Computed values

crystal & space group & theory & cell volume (Z = 4) [Å³] \\
\hline
TlCrS₂ & Cm, no. 8 & DFT (PBE) & 357.1 \\